Calculated properties

- zircon-type HfSiO4(101) grown on cubic CoSi2(110): r2SCAN+rVV10 (remark: an idealized interface; this method failed its lab check) inverse interface capacitance 1/Ci (ions frozen) 1.6 m²/F, additional equivalent oxide thickness (EOT) with clamped ions 0.6 Å
- cubic SrF2(111) grown on 1L-ZrS2: r2SCAN+rVV10 (remark: an idealized interface; this method failed its lab check) inverse interface capacitance 1/Ci (ions frozen) 9.1 m²/F, additional equivalent oxide thickness (EOT) with clamped ions 3.1 Å
- Ia-3 Lu2O3(110) on Pm-3m FeCo(110): r2SCAN+rVV10 (remark: an idealized interface; this method failed its lab check) inverse interface capacitance 1/Ci (ions frozen) -0.3 m²/F, additional equivalent oxide thickness (EOT) with clamped ions -0.1 Å
- cubic HfO2(110) (distorted by relaxation) grown on cubic RuAl(110): r2SCAN+rVV10 (remark: an idealized interface; this method failed its lab check) inverse interface capacitance 1/Ci (ions frozen) -0.5 m²/F, additional equivalent oxide thickness (EOT) with clamped ions -0.2 Å
- c-BN(110) grown on hexagonal Ti(0001): r2SCAN+rVV10 (remark: an idealized interface; this method failed its lab check) inverse interface capacitance 1/Ci (ions frozen) -1.6 m²/F, additional equivalent oxide thickness (EOT) with clamped ions -0.6 Å
- tetragonal TeO2(101) grown on fcc Ag(111): r2SCAN+rVV10 (remark: an idealized interface; this method failed its lab check) inverse interface capacitance 1/Ci (ions frozen) -1.8 m²/F, additional equivalent oxide thickness (EOT) with clamped ions -0.6 Å